DFT results

- Ag2CdGeTeSe3 (Cm), Sb on the Ge site: DFT-HSE06 (0/+) charge transition level above the VBM 0.67 eV, (0/+) charge transition level below the CBM 0.03 eV
- AgAlSiSe4 (I-4), Mg on the Al site: r²SCAN+rVV10 with HSE06 band edges (−/0) charge transition level above the VBM 0.17 eV, (−/0) charge transition level below the CBM 2.77 eV
- Ga2AlN3 (Imm2), native Ga interstitial: DFT-HSE06 (0/+) charge transition level above the VBM 3.58 eV, (0/+) charge transition level below the CBM 0.19 eV
- melt-quenched amorphous Hf2Si2N2O5, Ge on the Si site, mean over sites: DFT-r2SCAN (remark: the same calculation in HSE06 failed its lab check in oxides; a learned potential made the glass) (0/+) charge transition level above the VBM 0.04 eV, (−/0) charge transition level above the VBM 3.00 eV, (2−/−) charge transition level above the VBM 1.95 eV, (2−/0) charge transition level above the VBM 2.47 eV
- LiNbO2 (R3m), N on the O site, site 3a at 0 0 0.59: r²SCAN with HSE06 band edges (−/0) charge transition level above the VBM 0.05 eV, (−/0) charge transition level below the CBM 2.40 eV
- ScWN3 (R3c), Sc vacancy: r²SCAN with HSE06 band edges (remark: further charges may be stable) (3−/3+) charge transition level above the VBM 1.45 eV, (3−/3+) charge transition level below the CBM 0.99 eV
- alpha-quartz SiO2, oxygen–silicon divacancy (V_O–V_Si): DFT-HSE06 (remark: a lower state of v_O–v_Si(+2) may be missing; v_O–v_Si(+2) may not be converged) (0/2+) charge transition level above the VBM 1.78 eV, (0/2+) charge transition level below the CBM 6.00 eV
- ZnAl2O4 spinel (Fd-3m), native Al interstitial: DD-RSH-CAM (remark: further charges may be stable) (+/3+) charge transition level above the VBM 6.19 eV, (+/3+) charge transition level below the CBM 1.72 eV, (0/+) charge transition level above the VBM 7.84 eV, (0/+) charge transition level below the CBM 0.07 eV
- Na8Ga2O7 (P21/c), Si on Ga's site, site 4e at 0.41 0.2 0.23: DD-RSH-CAM (0/+) charge transition level above the VBM 6.23 eV, (0/+) charge transition level below the CBM 0.07 eV, (−/0) charge transition level above the VBM 6.31 eV, (−/0) charge transition level below the CBM 0.00 eV
- ScVO2(SeO3)2 (P2_1/c), missing O atom, site 4e at 0.5 0.57 0.97: r²SCAN with HSE06 band edges (+/2+) charge transition level above the VBM 1.52 eV, (+/2+) charge transition level below the CBM 2.44 eV, (0/+) charge transition level above the VBM 2.33 eV, (0/+) charge transition level below the CBM 1.63 eV, (−/0) charge transition level above the VBM 2.66 eV, (−/0) charge transition level below the CBM 1.30 eV
- cubic Sc2O3 (Ia-3), Mg on Sc's site next to a vacancy of O: DFT-HSE06 (0/+) charge transition level above the VBM 3.92 eV, (0/+) charge transition level below the CBM 1.78 eV, (−/0) charge transition level above the VBM 4.65 eV, (−/0) charge transition level below the CBM 1.04 eV
- In4Se3 (Pnnm), missing Se atom, site 4g at 0.34 0.42 0: DFT-HSE06 (remark: further charges may be stable) (0/2+) charge transition level above the VBM 0.14 eV, (0/2+) charge transition level below the CBM 0.46 eV
- orthorhombic Bi2SiO5 (Cmc2_1), Al on the Si site: r²SCAN with HSE06 band edges (remark: further charges may be stable) (−/0) charge transition level above the VBM 0.63 eV, (−/0) charge transition level below the CBM 3.39 eV
- FePS (P2_1/c), missing P atom: r²SCAN with HSE06 band edges (remark: further charges may be stable) (−/0) charge transition level above the VBM 0.67 eV, (−/0) charge transition level below the CBM 0.53 eV
- β-Tl2TeO3, Pb on the Tl site, site 4e at 0.0 0.23 0.39: DFT-HSE06 (−/+) charge transition level above the VBM 2.87 eV, (−/+) charge transition level below the CBM 0.22 eV
- Hf3ZrO8 (P1), Nd on Zr's site: r²SCAN with HSE06 band edges (remark: 4f levels left out) (−/0) charge transition level above the VBM 0.86 eV, (−/0) charge transition level below the CBM 4.92 eV